Computed values

wurtzite zinc telluride, N atom occupying a Te lattice site, growth conditions giving the lowest defect formation energy by r2SCAN+rVV10 with HSE06 band edges → defect formation energy with EF halfway between the VBM and CBM 1.54 eV
orthorhombic Ba1 Hg1 Se2 in No. 26, Hg antisite on the Se site, under growth conditions most conducive to the defect, on the 2a site at (0, 0.23, 0.62) by r2SCAN+rVV10 with HSE06 band edges → defect formation energy with EF halfway between the VBM and CBM 0.70 eV
tetragonal calcium selenogallate in No. 97, H interstitial, growth conditions giving the lowest defect formation energy by r2SCAN+rVV10 with HSE06 band edges → defect formation energy with EF halfway between the VBM and CBM 1.70 eV
rhombohedral La3 O6 Y1 in No. 148, Zr atom occupying a La lattice site, growth conditions giving the lowest defect formation energy by r2SCAN with HSE06 band edges → defect formation energy with EF halfway between the VBM and CBM -0.68 eV
orthorhombic strontium tellurate in No. 60, La atom occupying a Sr lattice site, growth conditions giving the lowest defect formation energy by r2SCAN with HSE06 band edges → defect formation energy with EF halfway between the VBM and CBM -0.35 eV
rhombohedral Al10 O16 Zn1 in No. 160, In atom occupying a Zn lattice site, growth conditions giving the lowest defect formation energy by r2SCAN with HSE06 band edges → defect formation energy with EF halfway between the VBM and CBM 0.46 eV
monoclinic GaAlO₃ in No. 12, Ga antisite on the Al site, growth conditions giving the lowest defect formation energy by r2SCAN with HSE06 band edges → defect formation energy with EF halfway between the VBM and CBM 0.15 eV
FeSbSe in P21/c, F on Se's site, in the growth that favours it most by r2SCAN with HSE06 band edges → defect formation energy with EF halfway between the VBM and CBM 2.12 eV
MoO3 in Pna21, O vacancy, site 4a at 0.2 0.29 0.46, in the growth that favours it most by r2SCAN with HSE06 band edges (remark: further charges may be stable) → defect formation energy with EF halfway between the VBM and CBM -0.84 eV
monoclinic Ga1 O5 Sr1 Ta1 in No. 15, F atom occupying an O lattice site, Wyckoff site 4e at 0, 0.06, 0.25, growth conditions giving the lowest defect formation energy by r2SCAN with HSE06 band edges (remark: further charges may be stable) → defect formation energy with EF halfway between the VBM and CBM -0.21 eV
monoclinic Cd1 Te2 Zn1 in No. 8, Li atom occupying a Zn lattice site, under growth conditions most conducive to the defect, on the 2a site at (0.49, 0, 0.49) by r2SCAN+rVV10 with HSE06 band edges → defect formation energy with EF halfway between the VBM and CBM -0.06 eV
inverse spinel Zn2SnO4 in Imma, O vacancy, site 8h at 0 0.02 0.23, in the growth that favours it most by r2SCAN with HSE06 band edges (remark: further charges may be stable) → defect formation energy with EF halfway between the VBM and CBM 0.24 eV
orthorhombic calcium bismuth tantalate, Bi vacancy, growth conditions giving the lowest defect formation energy by r2SCAN with HSE06 band edges (remark: further charges may be stable) → defect formation energy with EF halfway between the VBM and CBM 2.31 eV
chalcopyrite BeSnAs₂, Li atom occupying a Be lattice site, growth conditions giving the lowest defect formation energy by r2SCAN with HSE06 band edges → defect formation energy with EF halfway between the VBM and CBM 0.43 eV
rhombohedral B2 Ba2 Mg1 O6 in No. 166, O vacancy, growth conditions giving the lowest defect formation energy by r2SCAN with HSE06 band edges → defect formation energy with EF halfway between the VBM and CBM 1.92 eV
triclinic S3 Sb16 Se21 in No. 2, Se vacancy, 2i site at (0.39, 0.7, 0.71), under the growth conditions most favorable for the defect by r2SCAN+rVV10 with HSE06 band edges (remark: further charges may be stable) → defect formation energy with EF halfway between the VBM and CBM 0.89 eV
LiCa2C3H in P4/mbm, P on C's site, site 4g at 0.36 0.86 0, in the growth that favours it most by r2SCAN with HSE06 band edges → defect formation energy with EF halfway between the VBM and CBM 2.16 eV
ZnTa2O6 in P42/mnm, Li on Zn's site, in the growth that favours it most by r2SCAN with HSE06 band edges (remark: further charges may be stable) → defect formation energy with EF halfway between the VBM and CBM 0.11 eV
BiCuOSe in P4/nmm, Bi vacancy, in the growth that favours it most by r2SCAN with HSE06 band edges → defect formation energy with EF halfway between the VBM and CBM 0.06 eV
monoclinic palladium selenite in No. 12, Nd atom occupying a Pd lattice site, host decomposition products as atomic reservoirs by r2SCAN+rVV10 with HSE06 band edges (remark: further charges may be stable) → defect formation energy with EF halfway between the VBM and CBM 2.42 eV
trigonal Ca2 Mg1 O3 in No. 164, O vacancy, Wyckoff position 2d (1/3, 2/3, 0.85), most favorable growth conditions for the defect by r2SCAN with HSE06 band edges (remark: further charges may be stable) → defect formation energy with EF halfway between the VBM and CBM 0.11 eV
cubic magnesium germanide, Zn atom occupying a Mg lattice site, growth conditions giving the lowest defect formation energy by r2SCAN with HSE06 band edges → defect formation energy with EF halfway between the VBM and CBM 0.21 eV
CsAu2F7 in C2/c, S on F's site, site 4e at 0 0.68 0.25, in the growth that favours it most by r2SCAN with HSE06 band edges → defect formation energy with EF halfway between the VBM and CBM 4.70 eV
Ag2Al2Te3Se in C2, Se on Te's site, site 4c at 0.25 0.73 0.73, in the growth that favours it most by r2SCAN+rVV10 with HSE06 band edges → defect formation energy with EF halfway between the VBM and CBM 0.11 eV
cubic Cd1 Te4 Zn3 in No. 215, In atom occupying a Cd lattice site, growth conditions giving the lowest defect formation energy by r2SCAN+rVV10 with HSE06 band edges (remark: further charges may be stable) → defect formation energy with EF halfway between the VBM and CBM 0.26 eV
orthorhombic Fe2 Mo1 P12 in No. 60, Fe vacancy, growth conditions giving the lowest defect formation energy by r2SCAN with HSE06 band edges (remark: further charges may be stable) → defect formation energy with EF halfway between the VBM and CBM 3.03 eV
stannite Cu2CdSnSe4 in I-42m, interstitial H, in the growth that favours it most by r2SCAN with HSE06 band edges → defect formation energy with EF halfway between the VBM and CBM 1.32 eV
Sr2MgBiSb in Cmc21, O on Sb's site, in the growth that favours it most by r2SCAN+rVV10 with HSE06 band edges → defect formation energy with EF halfway between the VBM and CBM 2.73 eV
Ag3AuSeS in I213, Se on S's site, in the growth that favours it most by r2SCAN with HSE06 band edges → defect formation energy with EF halfway between the VBM and CBM 0.01 eV
LiVO2(TeO3) in P212121, Li vacancy, in the growth that favours it most by r2SCAN with HSE06 band edges → defect formation energy with EF halfway between the VBM and CBM 0.90 eV
MgCdTe2 in P-4m2, interstitial H, in the growth that favours it most by r2SCAN+rVV10 with HSE06 band edges → defect formation energy with EF halfway between the VBM and CBM 2.12 eV
orthorhombic Cl9 Cs5 Nb2 S4 in No. 71, Cs vacancy, under growth conditions most conducive to the defect, on the 2a site at (0, 0, 0) by r2SCAN+rVV10 with HSE06 band edges (remark: further charges may be stable) → defect formation energy with EF halfway between the VBM and CBM -0.04 eV